We ran r2SCAN on the barium lanthanum scandium oxide BaLa2Sc2O7 [P4_2/mnm] and found that its mean vibrational wavenumber of the Ba sublattice is 98 cm⁻¹, its mean vibrational wavenumber of the La sublattice is 136 cm⁻¹, its mean vibrational wavenumber of the Sc sublattice is 303 cm⁻¹ and its mean vibrational wavenumber of the O sublattice is 356 cm⁻¹. When BaMg5Ga3 [Cmcm] is calculated with r2SCAN, the G is 24 GPa and the Young's modulus (Y) is 60 GPa. We ran r2SCAN0 on the holmium manganese oxide HoMnO3 [P6_3cm] and found that its rigidity modulus μ of the isotropic aggregate is 86.9 GPa, its polycrystalline elastic modulus E is 225 GPa, its isotropic Poisson's ratio is 0.298, its elastic constant C11 is 256 GPa, its elastic constant C12 is 126 GPa and its elastic constant C13 is 142 GPa. We ran r2SCAN + SOC on p-type carriers in zinc indium oxide Zn4In2O7 [P6_3/mmc] (remark: The undoped crystal's own electrons and holes change the coefficient by 10 μV/K or more up to 10¹⁸ per cm³ at 900 K, and the second set's often at heavier doping and lower temperature too. Those values hang on the gap, and on giving electrons and holes the same relaxation time. r2SCAN usually makes a gap too narrow) and found that its Seebeck coefficient at 900 K and a carrier concentration of 1e+19 cm⁻³ is 626 μV K⁻¹, its Seebeck coefficient at 900 K and a carrier concentration of 1e+20 cm⁻³ is 433 μV K⁻¹ and its Seebeck coefficient at 900 K and a carrier concentration of 1e+21 cm⁻³ is 239 μV K⁻¹. When K4AcNp3O12 [C2/m] is calculated with r2SCAN+U, the energy above the convex hull is 35 meV/atom and the density is 6.45 g/cc. When a dilute Sn dopant in 2H Cu3Al martensite is calculated with r2SCAN (remark: it replaces Al; with a chemical potential of -0.69 eV for the replaced atom), the impurity solution energy relative to its pure element is 0.51 eV. When the vanadium cobalt boride V3Co20B6 [Fm-3m] is calculated with r2SCAN, the site-resolved magnetic moment (B) is -0.08 Bohr magnetons. When Hg4 N6 O19 Pb2 [Fd-3m] is calculated with r2SCAN, the computed dE_g^dir/d ln V is -9.20 eV and the bulk modulus −V(∂P/∂V) is 40.7 GPa. We ran r2SCAN on the zinc sulfide ZnS [P3m1] and found that its density of states effective mass for electrons is 0.20 m_e, its effective density of states in the conduction band at 300 K is 2.3e+18 cm^-3, its energy of the next conduction band above the lowest one is 0.04 eV, its effective mass (holes) is 1.4 m_e, its hole DOS effective mass is 1.8 m_e and its hole effective density of states (Nv) at 300 K is 6e+19 cm^-3. When ZnS (wurtzite, P63mc) is measured, the hole mass is 0.6 m_e. We ran r2SCAN on a complex of zinc substituting for aluminum and silicon substituting for aluminum in wurtzite AlN and found that its lowest obtained energy ΔE_min at 4.37 Å defect spacing and charge 0, measured from the closest-pair configuration is 0.24 eV. When the calcium iron palladium arsenide CaFePdAs2 [I-4m2] is calculated with HSE06, the computed electronic band gap is 0.00 eV. We ran r2SCAN on the Pt-Ga-Sn compound Pt6GaSn [I-42m] and found that its average Bader charge of Pt is -0.38 e, its average Bader charge of Ga is 0.96 e and its average Bader charge of Sn is 1.29 e. When the europium ruthenium boride EuRuB4 [Pbam] is calculated with r2SCAN, the electric field gradient Vzz at Ru is 3.70 ×10²¹ V/m², the Ru quadrupolar asymmetry parameter ηQ is 0.23, the magnitude of the Ru quadrupole coupling constant is 41.1 MHz and the max. NQR freq. (Ru) is 12.2 MHz. When the Mg-Pd-Pt-Ga compound Mg3PdPt2Ga3 [P-62m] is calculated with r2SCAN, the maximum ρλ over the transport axes is 14.4 ×10⁻¹⁶ Ω m². We ran PET-OMat-S (machine-learned potential) on La2 O2 Te1 [I4/mmm] and found that its lattice thermal conductivity at 300 K, averaged over x, y and z is 7.288 W/m-K, its κph(300 K) perpendicular to the c axis is 9.116 W/m-K, its κph ∥ c at 300 K is 3.631 W/m-K and its average lattice thermal conductivity of the isotopically pure crystal at 300 K is 7.509 W/m-K. When B2 Eu2 O6 Zn1 [C2/m] is calculated with HSE06, the computed electronic band gap is 2.43 eV.